GaIn3Ba2 (space group #8) | r²SCAN | distance to the convex hull 22 meV/atom | cohesive energy (E_coh) 2.96 eV per atom | density of states at the Fermi level 0.18 per eV per atom | band value of the electronic specific heat coefficient 2.58 mJ/(mol K²) | ρ 6.16 g/cm³
Nb2Ir2In (space group P4/mbm) | r²SCAN | distance to the convex hull 11 meV/atom | cohesive energy (E_coh) 6.38 eV per atom | density of states at the Fermi level 0.51 per eV per atom | band value of the electronic specific heat coefficient 5.95 mJ/(mol K²) | ρ 13.02 g/cm³ | formation energy per atom including spin-orbit coupling -0.475 eV per atom
Al3InNb12 (space group #47) | r²SCAN | distance to the convex hull 34 meV/atom | cohesive energy (E_coh) 5.83 eV per atom | density of states at the Fermi level 1.31 per eV per atom | band value of the electronic specific heat coefficient 49.6 mJ/(mol K²) | ρ 7.67 g/cm³
Ga2Ni7Ge2 (space group #187) | r²SCAN | distance to the convex hull 50 meV/atom | cohesive energy (E_coh) 4.44 eV per atom | density of states at the Fermi level 0.39 per eV per atom | band value of the electronic specific heat coefficient 10.1 mJ/(mol K²) | ρ 8.68 g/cm³